compound & space group & system & measured & method & remark & result \\
\hline
parafransoletite (Ca$_3$Be$_2$(HPO$_4$)$_2$(PO$_4$)$_2$·4H$_2$O) & - & - & refractive index 1.564 (parafransoletite, at 589 nm, middle principal value) & hybrid DFT (HSE06) & - & electronic permittivity 2.46; refractive index 1.57; birefringence 0.028; reflectance below the gap 0.049; electronic polarisability 29.8 Å³ per formula unit \\
Mo3ReBe8 & P3m1 & - & - & DFT (r2SCAN) & - & field gradient Vzz (Re) -3.23 ×10²¹ V/m²; field gradient's asymmetry (Re) 0.00; quadrupole coupling size (Re) 151 MHz; highest NQR line (Re) 45.4 MHz \\
tetragonal SrCu$_8$P$_4$ & I4/m & - & - & DFT (r2SCAN) & - & interband ε2 (0.5 eV) 30; interband ε2 (0.75 eV) 11; interband ε2 (1 eV) 7.8; interband ε2 (1.25 eV) 10; interband ε2 (1.5 eV) 13; interband ε2 (2 eV) 11 \\
monoclinic Fe$_2$VS$_3$ & P2$_1$/m & - & - & r²SCAN+rVV10 & - & shear modulus 22.9 GPa; Young's modulus 56.8 GPa; Poisson ratio 0.24; density 4.04 g/cm³; hydrostatic bulk modulus 28.0 GPa; universal anisotropy index 5.0 \\
PdNpI6 & C2/m & - & - & r²SCAN+rVV10 & - & net magnetic moment 0.00 μB/atom \\
shcherbinaite (V$_2$O$_5$) & - & substitutional S impurity at the O site, Wyckoff position 4e at (0.25, 0.1, 0.49) & - & hybrid DFT (HSE06) & further charges may be stable & transition level above valence band (+4/0) 2.32 eV \\
rocksalt SnSb & Fm$\bar{3}$m & - & - & r²SCAN+rVV10 & - & daylight through a 10 nm film 13 %; mean interband ε2 from 800 to 2500 nm 46 \\
trigonal Ca$_3$Se$_2$S & P$\bar{3}$m1 & - & - & r²SCAN + SOC & - & valence split off energy 0.33 eV; valence spin splitting 0.00 meV; valence spin splitting coefficient α 0.00 eV Å; conduction spin splitting 0.00 meV; conduction spin splitting coefficient α 0.00 eV Å \\
hexagonal Pt$_2$SnBi & P$\bar{6}$m2 & (11$\bar{2}$0) face, 10.6-Å-thick slab & - & DFT (r2SCAN) & doubtful & density of states within about 0.2 eV of the Fermi level 0.432 states/eV per atom \\
orthorhombic MnFe$_{14}$Co & Cmmm & - & - & DFT (r2SCAN) & - & mean Bader basin volume (Mn) 11.4 Å³; mean Bader basin volume (Fe) 11.9 Å³; mean Bader basin volume (Co) 12.4 Å³ \\
monoclinic Ta$_2$O$_5$ & C2/m & - & - & GLLB-SC & - & mean electron effective mass 0.93 m_e \\
TlAg2AsCl6 & R3 & - & - & r²SCAN+rVV10 & - & formation energy -0.81 eV/atom \\